| crystal | symmetry | case | theory | remark | result |
|---|---|---|---|---|---|
| CaMnBeAs2 | P3m1 | - | r2SCAN | - | net magnetic moment μ 0.00 μB per atom |
| NdHO | P4/nmm | - | r2SCAN | - | H quadrupolar coupling constant CQ (absolute value) 0.0064 MHz; highest nuclear quadrupole resonance frequency of hydrogen 0.0053 MHz |
| VCo2Si3 | R3m | +0.5% uniaxial strain along [0001] | PBEsol | - | D(E) averaged from about 0.2 eV below to about 0.2 eV above EF 0.443 states/eV per atom; energy difference ΔE with respect to the unstrained lattice 0.213 meV per atom; σ (uniaxial, tension positive) 1.301 GPa |
| amorphous (Si0.7Ge0.3)O2 | - | - | r²SCAN+rVV10 | a learned potential made the glass; the cells have voids | mass per unit volume 2.72 g/cm³ |
| Ag2CdSnTe3S (010) | P1 | - | r2SCAN | - | surface energy per unit area 0.27 J/m^2 |
| Zn3GaO4 | I-42m | gallium-site lead, 1 in every 4 substituted | r2SCAN | - | D(E) averaged from about 0.4 eV below to about 0.4 eV above EF 0.087 states/eV per atom |
| La7Co2Zn2 | Cmmm | - | r2SCAN | - | CIE L* 81; a* (CIELAB colour) 1; b* (CIELAB color) 2; metric chroma C*ab 2 |
| NbRhCu4 | F-43m | pressurized to 6 GPa | PET-MAD-S 1.6 (machine-learned potential) | - | softest optical mode frequency at q = 0 (negative if unstable) 116.5 cm⁻¹ |
| Zr2CBi | R-3m | - | r2SCAN | - | unscreened plasma frequency 5.45 eV; root-mean-square Fermi velocity 6.78 ×10⁵ m/s; ρ0 × λ 11.7 ×10⁻¹⁶ Ω m²; lowest free-carrier plasma energy 2.97 eV; largest intraband plasma frequency 6.33 eV; resistivity–mean free path product along the best axis 8.80 ×10⁻¹⁶ Ω m² |
| magnesium chromite (MgCr2O4) | Fd-3m | (331) face | r2SCAN | - | surface energy per unit area 2.25 J/m^2 |
| CaRhTeO6 | P-31c | - | r2SCAN | - | magnetisation μ0M 0.10 T |
| orthorhombic molybdenum nickel boride | - | - | r2SCAN | - | CIE L* 79; a* (CIELAB colour) 0.00; b* (CIELAB color) 3; metric chroma C*ab 3 |